Calculated properties

formula  symmetry  method  remark  result
cubic CsGeI$_{3}$  -  r²SCAN  -  volume of the conventional unit cell 209.7 Å³; number of atoms in the cell 5; volume per atom 41.93 Å³
SnSbTe$_{3}$  P2$_{1}$/m  r²SCAN+rVV10  -  unit cell volume 323.9 Å³; number of formula units Z 2; volume per atom 32.39 Å³
Sb$_{2}$TeSeBr$_{2}$  Pm  MACE-MPA-0+D3(BJ) (machine-learned potential)  -  unit cell volume (6 atoms) 194.2 Å³; volume per atom 32.37 Å³
LiCa2AgF6  R3  GGA-PBEsol  -  cell volume (hexagonal axes) 419.7 Å³; number of atoms in the cell 30; volume per atom 13.99 Å³
CdZn$_{2}$Sb$_{2}$  P$\bar{4}$2m  SevenNet-0 (machine-learned potential)  -  cell volume 277.0 Å³; number of formula units Z 2
LaCoAl$_{5}$  P4/mmm  MACE-MPA-0 (machine-learned potential)  -  conventional cell volume 128.6 Å³; number of formula units Z 1
BaLaThCu$_{3}$Bi$_{4}$  Cc  r²SCAN+rVV10  -  volume of the unit cell 1034 Å³; number of atoms in the cell 40; volume per atom 25.86 Å³
Ba$_{2}$PbSrO$_{4}$  P4/mmm  GGA-PBEsol  -  unit-cell volume 151.2 Å³; number of atoms in the cell 8; volume per atom 18.90 Å³
La$_{2}$Y$_{2}$Co  C2/m  r²SCAN  -  unit cell volume 618.2 Å³; number of formula units Z 4
wurtzite ZnTe  P6$_{3}$mc  GGA-PBEsol  -  unit-cell volume 111.0 Å³; number of formula units Z 2
V$_{3}$CB$_{2}$  Amm2  GGA-PBEsol  -  unit-cell volume (24 atoms) 229.0 Å³
GeSc$_{2}$Te$_{4}$  R$\bar{3}$m  r²SCAN+rVV10  -  unit cell volume (hexagonal axes, 21 atoms) 611.0 Å³; volume per atom 29.10 Å³
Li$_{7}$HfO$_{6}$  R3  GGA-PBEsol  -  volume of the conventional unit cell (hexagonal axes) 400.3 Å³; number of formula units Z 3; volume per atom 9.532 Å³
Mn$_{8}$SeTe$_{7}$  P3m1  r²SCAN  not the ground state  unit-cell volume 505.3 Å³; number of formula units Z 1
YAgSSe  R$\bar{3}$m  GGA-PBEsol  -  unit cell volume (hexagonal axes) 536.2 Å³; number of formula units Z 6; volume per atom 22.34 Å³
NaSbSe$_{2}$  C2/c  r²SCAN+rVV10  -  unit cell volume 422.6 Å³; number of formula units Z 4
In$_{5}$PAsSb$_{3}$  R3m  DFT-LDA  -  unit cell volume (hexagonal axes) 917.7 Å³; number of formula units Z 3; volume per atom 30.59 Å³
Ca$_{4}$Zn$_{2}$As$_{2}$BiSb  Cm  r²SCAN  -  unit cell volume (20 atoms) 530.7 Å³; volume per atom 26.54 Å³
YSc$_{2}$InN$_{4}$  P4mm  GGA-PBE  -  volume of the unit cell (8 atoms) 102.4 Å³
orthorhombic ScClF2  Cmcm  HSE06+D3  -  unit cell volume 297.4 Å³; number of formula units Z 4; volume per atom 18.59 Å³
TaRhNi$_{2}$  P4/mmm  r²SCAN+rVV10  -  conventional cell volume 50.99 Å³; number of formula units Z 1
LiPt  P213  GGA-PBEsol  -  cell volume (Z = 4) 103.7 Å³
post-perovskite CaPtO$_{3}$  -  r²SCAN  -  unit cell volume (20 atoms) 230.2 Å³
VAlB$_{4}$  Immm  r²SCAN  -  cell volume 97.68 Å³; number of formula units Z 2; volume per atom 8.140 Å³
Y$_{2}$GeI$_{2}$  R$\bar{3}$m  r²SCAN+rVV10  -  unit-cell volume (hexagonal axes, Z = 3) 486.9 Å³
Rb$_{4}$Br$_{3}$Cl  Pm$\bar{3}$m  GGA-PBEsol  -  cell volume V 311.6 Å³; number of formula units Z 1
SrAl$_{2}$Se$_{4}$  Cccm  GGA-PBEsol  -  cell volume V (Z = 4) 728.5 Å³
BaMn$_{3}$O$_{4}$  Cmmm  r²SCAN  -  unit-cell volume (16 atoms) 246.2 Å³
HfCo$_{3}$B$_{2}$  P6/mmm  r²SCAN  -  volume of the unit cell (6 atoms) 60.18 Å³
Hg$_{4}$S$_{2}$SeTe  Amm2  Stillinger-Weber (force field)  -  cell volume V 444.9 Å³; number of formula units Z 2
NaAl(PO$_{4}$)F  C2/c  r²SCAN  -  unit cell volume (32 atoms) 327.7 Å³
LiTl2AlCl6  Fm-3m  r²SCAN+rVV10  -  unit cell volume (Z = 4) 912.0 Å³; volume per atom 22.80 Å³